DFT results

* a-Hf₀.₁₈₁₈Si₀.₁₈₁₈N₀.₁₈₁₈O₀.₄₅₄₅, Na interstitial, site average: r2SCAN (remark: the same calculation in HSE06 failed its lab check in oxides; a learned potential made the glass) (1+/0) donor level above the valence band 2.91 eV
* amorphous Sc2O3, Yb on Sc's site, mean over sites: r2SCAN (remark: the same calculation in HSE06 failed its lab check; a learned potential made the glass) (1+/0) donor level above the valence band 0.14 eV, (0/1-) acceptor level above the valence band 3.08 eV